Within HSE06, In2GeF4 (I4/mmm) is found to have a computed smallest direct gap of 2.500 eV and a median energy of the optical transitions of 4.412 eV.
KBeP (P-6m2) was studied in GW (G0W0 from r2SCAN), where its computed smallest direct gap equals 2.422 eV.
SrPdH6 (R-3m) was studied in PBEsol, where its computed smallest direct gap equals 2.276 eV.
LaTaO4 (I41/a) (at 15 GPa) was studied in optB88-vdW, where its computed smallest direct gap equals 4.629 eV.
Within HSE06, BaMg2N2 (P-3m1) (at 6 GPa) is found to have a computed smallest direct gap of 2.224 eV.
C16H11ClO (P1) was studied in HISS, where its computed smallest direct gap equals 3.364 eV and its hole mass (harmonic mean over directions) equals 2.553 m_e.
Within HSE06, Cs2SnF6 (P-3m1) is found to have a computed smallest direct gap of 8.002 eV.
GeS2 (I-42d) (+1.2% biaxial strain in the (110) plane) was studied in HSE06, where its computed smallest direct gap equals 3.853 eV, its energy relative to the unstrained cell equals 0.992 meV/atom and its mean in-plane stress, positive in tension equals 0.536 GPa.
PoSe2 (R-3m) (+2% uniaxial strain along [1-100]) was studied in HSE06, where its computed smallest direct gap equals 0.753 eV.
Within HSE12, ordered Ga2SiTe0.5Se0.5 (I-4) (at 2 GPa) is found to have a computed smallest direct gap of 1.708 eV.
Within evGW0@r2SCAN, Sr2ZnO3 (Immm) (on the lattice of Ca2ZnO3) is found to have a computed smallest direct gap of 5.359 eV.
Within GLLB-SC, AlB3N4 (P-4m2) (+1.5% uniaxial strain along [110]) is found to have a computed smallest direct gap of 5.573 eV.
Within DD-RSH-CAM, ordered Ga0.5Al0.5N (R3m) is found to have a computed smallest direct gap of 4.591 eV.
Within r2SCAN0, HfZrN2O (I4mm) (at 12 GPa) is found to have a computed smallest direct gap of 4.396 eV.
Within HSE06, YBO3 (R-3c) is found to have a computed smallest direct gap of 7.080 eV and a median energy of the optical transitions of 12.54 eV.
AgBC4N4 (P-43m) was studied in DD-RSH-CAM, where its computed smallest direct gap equals 9.275 eV.
A two-dimensional structure of Te2Se (P63mc) (2 layers) was studied in LDA (VWN), where its computed smallest direct gap equals 0.718 eV.
Within HISS, the Sn3GeSi2 (010) surface (Cm) (4.2 Å film, hydrogen-capped) is found to have a computed smallest direct gap of 2.786 eV.
Within r²SCAN, Ca4ZnO5 (I4) (+1.5% biaxial strain in the (001) plane, other dimensions held) is found to have a computed smallest direct gap of 3.615 eV.
Within PBEsol0, BaPdO3 (C2/m) is found to have a computed smallest direct gap of 4.153 eV.
Within HSE06+D3(BJ), C7H7N5O2S (P-1) (at 6 GPa) is found to have a computed smallest direct gap of 4.420 eV.
Mg2V2O7 (C2/m) (-1.5% biaxial strain in the (100) plane, other dimensions held) was studied in HSE06, where its computed smallest direct gap equals 4.287 eV.
Sn3HfSSe7 (Cm) was studied in r2SCAN+rVV10, where its computed smallest direct gap equals 0.659 eV.
Within optPBE-vdW, ZnN6 (C2) is found to have a computed smallest direct gap of 3.797 eV.
the ordered InP0.5Sb0.5 (010) surface (Cm) (6.6 Å film) was studied in HISS+SOC, where its computed smallest direct gap equals 1.325 eV.
K3NaAu2Sb2 (Pm) was studied in PBEsol+D3, where its computed smallest direct gap equals 0.889 eV.
Within mBJ, SrPb3S4 (Cmmm) is found to have a computed smallest direct gap of 1.467 eV.
GeSiS4 (I-4) was studied in revPBE0, where its computed smallest direct gap equals 4.618 eV.
The (100) surface of TlSe-type InGaSe2 (I4/mcm) (4.1 Å film) was studied in r2SCAN+SOC, where its computed smallest direct gap equals 0.289 eV.
Within evGW0@r2SCAN, ordered In0.5Sc0.5N (I-42d) (on the lattice of InGaN2) is found to have a computed smallest direct gap of 3.724 eV.
ordered In0.25Al0.75N (R3m) was studied in HSE06, where its computed smallest direct gap equals 2.474 eV.
LiMgAgTe2 (I-4m2) was studied in LDA, where its computed smallest direct gap equals 1.143 eV.